Simulation summary

Within HSE06 hybrid DFT, MnRe2O8 in C2/m is found to have a computed band gap of 3.71 eV.
Within r2SCAN meta-GGA, MgZr₅In₃ in P6₃/mcm, #193 (remark: metallic, and in good metals electrons carry most of the heat) is found to have a bulk over shear modulus of 1.79, a longitudinal sound speed of 4.96 km/s, a transverse sound speed of 2.81 km/s, a mean sound speed of 3.13 km/s, a Debye temperature of 331 K and a minimum lattice thermal conductivity of 0.75 W/(m K).
Within r2SCAN meta-GGA, ZrPd₂Cu in I4/mmm, #139 ((110)-plane biaxial strain: -3%) is found to have a density of states within about 0.2 eV of the Fermi level of 0.383 states/eV per atom, a mean Fermi velocity of 5.235 10⁵ m/s, an energy relative to the unstrained cell of 30.15 meV/atom and a mean in-plane stress, positive in tension of -10.36 GPa.
TiTaSbO6 in P-31c was studied in r2SCAN meta-GGA, where its energy above hull equals 107 meV/atom, its cohesive energy equals 6.20 eV/atom, its density equals 6.61 g/cm³ and its formation energy with spin-orbit coupling equals -2.610 eV/atom.
PuAlSiH in P6̄m2, #187 was studied in r2SCAN meta-GGA, where its field gradient Vzz (Al) equals 2.44 ×10²¹ V/m², its field gradient's asymmetry (Al) equals 0.04, its quadrupole coupling size (Al) equals 8.64 MHz, its highest NQR line (Al) equals 2.59 MHz, its field gradient Vzz (Si) equals -0.12 ×10²¹ V/m² and its field gradient's asymmetry (Si) equals 0.46.
Within r2SCAN meta-GGA, Ir3Zn in Imm2 is found to have a wavelength (dip in reflectance) of 510 nm.
Within r2SCAN meta-GGA, S_P-N_P in zinc blende GaP is found to have a lowest energy found relative to the nearest pair (charge +1, 5.45 Å apart) of -0.01 eV.
Within r2SCAN+rVV10, Tl2HgBr8 in C2/m is found to have an electron mass (along a) of 0.28 m_e, an electron mass (along b) of 0.38 m_e and an electron mass (normal to the ab plane) of 0.62 m_e.
Within r2SCAN meta-GGA, YHf₅N₆ in C2/m, #12 is found to have a mean Bader basin volume (Y) of 11.9 Å³, a mean Bader basin volume (Hf) of 11.3 Å³ and a mean Bader basin volume (N) of 12.6 Å³.
Ag₆ZnGa in P6̄m2, #187 was studied in r2SCAN meta-GGA, where its density equals 9.731 g/cm³, its mean distance to the nearest neighbour equals 2.845 Å, its lattice constant a equals 5.743 Å, its lattice constant c equals 4.674 Å and its mean distance from the Ag site to its 12 nearest neighbours equals 2.870 Å.
Within r2SCAN with HSE06 band edges, Nd_Ta in γ-TaON (Wyckoff site 4i, x = 0.1, y = 0, z = 0.21) is found to have a unpaired electrons outside 4f shells (charge +1) of 1, a unpaired electrons outside 4f shells (charge 0) of 0.00 and a unpaired electrons outside 4f shells (charge -2) of 0.00.
Within r2SCAN meta-GGA, YScAl in Cmcm is found to have a nearest neighbours (Sc–Al) of 2.89 Å and a nearest neighbours (Y–Al) of 3.13 Å.